Calculated properties

triclinic KLi2Pb2Cl8 [P-1] | DFT-r2SCAN | unit cell volume: 381.4 Å³ | number of formula units Z: 1
hexagonal KCuTe [P63/mmc] | r2SCAN+rVV10 | volume of the unit cell (Z = 2): 167.6 Å³
monoclinic Cu(OH)Br [P21/c] | HSE06+D3 | volume of the conventional unit cell (16 atoms): 218.7 Å³ | volume per atom: 13.67 Å³
rhombohedral KSr4Au2Si2Cl3 [R-3m] | r2SCAN+rVV10 | unit cell volume (hexagonal axes): 974.9 Å³ | number of formula units Z: 3
rhombohedral Zn2AlPS2 [R3m] | DFT-PBE | volume of the unit cell (hexagonal axes): 367.4 Å³ | number of atoms in the cell: 18
orthorhombic RbSrVO4 [Cmcm] | DFT-PBE | unit cell volume: 496.2 Å³ | number of formula units Z: 4
rhombohedral ZnMn2WO6 [R3] | DFT-r2SCAN | volume of the conventional unit cell (hexagonal axes, 30 atoms): 333.6 Å³
rhombohedral Rb3KIn4Sb4H4 [R3m] | DFT-r2SCAN | cell volume (hexagonal axes): 1462 Å³ | number of formula units Z: 3 | volume per atom: 30.45 Å³